First-principles data

We ran PBEsol+DMFT on hexagonal MnIr₃ in P6̄m2 and found that its Sommerfeld coefficient γ is 9.880 mJ/(mol K²).
When VCo4Al5 in P4/mmm is calculated with PBEsol+DMFT, the Sommerfeld coefficient γ is 13.92 mJ/(mol K²).
When tetragonal Zr₃MoAu₂ in P4/mmm (keeping the Zr₃MoRh₂ lattice) is calculated with PBEsol+DMFT, the Sommerfeld coefficient γ is 11.514 mJ/(mol K²).
When Z-phase TaCrN in P4/nmm is calculated with PBEsol+DMFT, the Sommerfeld coefficient γ is 2.691 mJ/(mol K²).
We ran PBEsol+DMFT on orthorhombic BaSrAgCuO₄ in Pmmm and found that its Sommerfeld coefficient γ is 1.392 mJ/(mol K²).
When tetragonal TaRu₅Si₄ in P4/mmm ((110) plane strained biaxially by -0.75%) is calculated with PBEsol+DMFT, the Sommerfeld coefficient γ is 8.78 mJ/(mol K²).
We ran PBEsol+DMFT on tetragonal Ti₄MoCo₃ in P4/mmm and found that its Sommerfeld coefficient γ is 24.752 mJ/(mol K²).
We ran PBEsol+DMFT on hexagonal CoFe in P6̄m2 and found that its Sommerfeld coefficient γ is 13.678 mJ/(mol K²).
We ran PBEsol+DMFT on monoclinic Co₂Pt₂Cu₃ in C2/m ((001) plane strained biaxially by +1.5%) and found that its Sommerfeld coefficient γ is 170.24 mJ/(mol K²).
When TiAg3 in P63/mmc (+1% biaxial strain in the (0001) plane) is calculated with PBEsol+DMFT, the Sommerfeld coefficient γ is 20.252 mJ/(mol K²).
When trigonal ZrTiSe₂Te₂ in P3m1 is calculated with PBEsol+DMFT, the Sommerfeld coefficient γ is 4.746 mJ/(mol K²).
When YScMn2CSi2 in Cm is calculated with PBEsol+DMFT, the Sommerfeld coefficient γ is 25.200 mJ/(mol K²).
We ran PBEsol+DMFT on tetragonal In₂Ru in P4/mmm and found that its Sommerfeld coefficient γ is 3.465 mJ/(mol K²).
We ran PBEsol+DMFT on NbPd2 in Immm and found that its Sommerfeld coefficient γ is 4.461 mJ/(mol K²).
We ran PBEsol+DMFT on tetragonal LaCoC₂ in P4₁ and found that its Sommerfeld coefficient γ is 2.612 mJ/(mol K²).
When tetragonal CrRu₂ZnGa in P4/mmm (m/n superlattice, m = 1, n = 1) is calculated with PBEsol+DMFT, the Sommerfeld coefficient γ is 22.640 mJ/(mol K²).